First-principles data

Crystal	Space group	System	Functional	Remark	Result
La4CNF2	No. 10	-	r2SCAN meta-GGA	-	unscreened Drude plasma energy 4.02 eV; minimum unscreened plasma energy over polarizations 2.97 eV; lowest volume plasmon energy E_p 11.54 eV; −Re(ε)/Im(ε) at a wavelength of 633 nm 0.27; total solar absorptance of an opaque surface 48 %; fraction of daylight transmitted by a 10-nm-thick film 70 %
Gd2CoGe2	No. 12	-	r2SCAN meta-GGA	-	elastic constant C44 68.7 GPa; elastic constant C55 53.8 GPa; elastic constant C66 68.3 GPa; elastic constant C15 -10.4 GPa; elastic constant C25 2.6 GPa; elastic constant C35 3.0 GPa
ScPdPt	No. 194	-	r2SCAN meta-GGA	-	N(E_F) 0.36 per eV per atom
Li6Ho(BO3)3	No. 14	substitutional magnesium on the holmium site (MgHo)	r2SCAN with HSE06 band edges	further charges may be stable	unpaired electron count excluding 4f shells at charge 0 1; unpaired electron count excluding 4f shells at charge -1 0.00
KCo(SeO4)2	No. 12	-	HSE06 hybrid DFT	-	highest Co on-site moment magnitude within atom-centered spheres 3.14 Bohr magnetons
stannite Cu2MnSnSe4	-	substitutional lead on the tin site (PbSn), 1-in-4 replacement	r2SCAN meta-GGA	-	ΔE_sub 0.44 eV
RbTlCa2F6	No. 225	-	r2SCAN meta-GGA	-	convex hull distance ΔE_hull 21 meV/atom; energy of cohesion 4.72 eV per atom; volumetric mass density 4.57 g/cm³; formation energy per atom including spin-orbit coupling -3.469 eV per atom
TiSi4C5	No. 160	-1% uniaxial strain parallel to [1-100]	GFN1-xTB (tight binding)	-	average electron effective mass 1.42 mₑ
K3Mn2H2Cl5	No. 71	-	r2SCAN+rVV10	-	calculated energy gap 2.77 eV
HfTiS6	No. 6	conduction-band electrons	HSE06 + SOC	-	peak thermoelectric power factor per relaxation time at 300 K 7.8 ×10¹⁰ W/(m K² s); peak thermoelectric power factor per relaxation time at 600 K 17 ×10¹⁰ W/(m K² s); peak thermoelectric power factor per relaxation time at 900 K 25 ×10¹⁰ W/(m K² s)
TiNb2C3	Immm	-	r2SCAN with the coupling to phonons	-	Sommerfeld constant from r2SCAN with any spin-orbit coupling correction included 7.42 mJ/(mol K²)
LaY4Cd	P4/mmm	-	optB86b-vdW	-	cell volume per atom 30.2 Å^3/atom
TaVO5	No. 85	-	r2SCAN+U+rVV10	-	frequency of the lowest-lying optical mode 72 cm-1; maximum phonon frequency ω_max at Γ (with NAC) 1027 cm-1; Reststrahlen band width (Re ε < 0) within 770–1250 cm⁻¹ 95 cm-1
LaPdPt	No. 63	-	r2SCAN meta-GGA	-	optical dielectric constant (real part, 633 nm) 2.9; imaginary part of the dielectric function at 633 nm 18
Tl2LaCeS4	No. 10	-	r2SCAN+rVV10	-	cell volume per atom 28.5 Å^3/atom
Sr2PdSi2	No. 12	-	r2SCAN meta-GGA	-	resistivity × MFP, worst axis 105 ×10⁻¹⁶ Ω m²
Ca4Ir2Co2AlGa	No. 5	-	MACE-MPA-0 (machine-learned potential)	without LO-TO splitting	highest Γ-point phonon frequency 299 cm-1
NaMn3Te6	No. 164	-	r2SCAN+DMFT at 600 K with a fixed double counting, paramagnetic	-	paramagnetic DMFT band gap 0.0 eV; maximum DMFT instantaneous local moment √⟨m_z²⟩ 3.70 Bohr magnetons; long-time μ_loc (DMFT) 3.52 Bohr magnetons
Pd5InAs	P4/mmm	-	r2SCAN + SOC	The undoped crystal's own electrons and holes change the coefficient by 10 μV/K or more up to 10²⁰ per cm³ at 300 K, up to 10²¹ at 600 K and up to 10²¹ at 900 K, and the second set's often at heavier doping and lower temperature too. Those values, of which some even have their sign reversed, hang on the overlap, and on giving electrons and holes the same relaxation time. r2SCAN can close a real gap	undoped thermopower at 300 K with ∇T along a -2 uV/K; undoped thermopower at 600 K with ∇T along a -1 uV/K; undoped thermopower at 900 K with ∇T along a 0 uV/K; intrinsic Seebeck coefficient along the c axis at 300 K -2 uV/K; intrinsic Seebeck coefficient along the c axis at 600 K -1 uV/K; intrinsic Seebeck coefficient along the c axis at 900 K 0 uV/K
K2Sc2NpSe6	No. 12	-	r2SCAN+rVV10	-	E(VB) − E(VB−1) in the spin channel of the valence-band maximum 0.03 eV
wollastonite-2M (CaSiO3)	-	300 K	r2SCAN meta-GGA	-	ω at 50% κ_ph accumulation (100 nm grains) 76 cm-1; ω at 90% κ_ph accumulation (100 nm grains) 280 cm-1
Bi3Te4	R-3m	-	r2SCAN+rVV10	-	exfoliation energy 20.7 meV/Å^2; E_exf 54 meV/atom; monolayer density of states at the Fermi level 0.53 per eV per atom; work function of the layer 4.36 eV; monolayer thickness t (top to bottom atomic plane) 10.72 angstrom
K2SrP2O6	No. 12	-	r2SCAN meta-GGA	-	nearest-neighbour P–O distance 1.53 angstrom; nearest-neighbour Sr–O distance 2.47 angstrom; nearest-neighbour K–O distance 2.84 angstrom
Mn2VSe6	No. 12	-	r2SCAN+rVV10	-	N(E_F) 0.34 per eV per atom